tetragonal Fe<sub>2</sub>Na<sub>4</sub>K<sub>2</sub>O<sub>5</sub> [P4<sub>2</sub>/mnm] by r²SCAN+U => largest spin moment within a sphere 3.18 μB, best other order less best altermagnet -84 meV per magnetic atom
InTi<sub>2</sub>N MAX phase, Be<sub>In</sub>, on 1 of 8 sublattice sites by LDA+U => density of states within about 0.4 eV of the Fermi level 0.503 states/eV per atom
rhombohedral Sc<sub>2</sub>Te<sub>2</sub>S [R-3m] by HSE06+D3(BJ) => lowest optical phonon at the zone centre (negative if imaginary) 64.27 cm⁻¹
CdCl2-type manganese chloride, at a temperature of 300 K by r²SCAN+U+rVV10 => lattice thermal conductivity (a) 5.7 W/(m K), lattice thermal conductivity (b) 5.7 W/(m K), lattice thermal conductivity (c) 1.1 W/(m K)
tetragonal TiBa<sub>3</sub>S<sub>5</sub> [I4/mcm] by r²SCAN + SOC => undoped Seebeck coefficient (a, 900 K) 406 μV/K, undoped Seebeck coefficient (c, 900 K) 579 μV/K
InGaS2 [Pnma] by r²SCAN+rVV10 => calculated band gap 1.93 eV
monoclinic Pd<sub>2</sub>La<sub>3</sub>Sb<sub>4</sub> [C2/m] by r²SCAN+rVV10 => absorption of a small sphere in water (400 to 700 nm) 16 μm²/μm³, absorption of a small sphere in water (700 to 1350 nm) 6.2 μm²/μm³
monoclinic ordered ThTa<sub>0.5</sub>Nb<sub>0.5</sub>N<sub>3</sub> [P2<sub>1</sub>/c] by r2SCAN => electrons per atom (filled shells, Th 6d) 1.5, band centre from the valence band top (filled shells, Th 6d) -3.24 eV, electrons per atom (filled shells, Th 5f) 0.6, band centre from the valence band top (filled shells, Th 5f) -1.93 eV, electrons per atom (filled shells, Ta 5d) 2.5, band centre from the valence band top (filled shells, Ta 5d) -3.74 eV
triclinic Mo<sub>5</sub>Cu<sub>4</sub>O<sub>17</sub> [P-1] by r²SCAN+U => calculated band gap 1.29 eV
VRh4Zn3 [R-3m] by r2SCAN => unscreened plasma energy of free electrons 3.17 eV, least unscreened plasma energy over polarisations 2.58 eV, lowest plasmon 14.31 eV, sunlight absorbed by an opaque piece 39 %, daylight through a 10 nm film 11 %, width of hyperbolic range 0.00 eV
tetragonal FeMg<sub>2</sub>Y<sub>2</sub> [I4/mmm] by r2SCAN => volume 24.2 Å³/atom
monoclinic FeNiCl<sub>6</sub> [C2/m] by r²SCAN+U+rVV10 => nearest neighbours (Fe–Cl) 2.34 Å, nearest neighbours (Ni–Cl) 2.35 Å
monoclinic manganese chromate [P2/c] by HSE06 => calculated band gap 1.32 eV
orthorhombic potassium perchlorate by r2SCAN => distance to the next valence band 0.00 eV
Ca2CrReO6 [P21/c] by HSE06 => calculated band gap 1.13 eV
K2CdGeSe4 [I-4] by HSE06 => calculated least direct gap 2.49 eV, calculated band gap with spin-orbit coupling 2.46 eV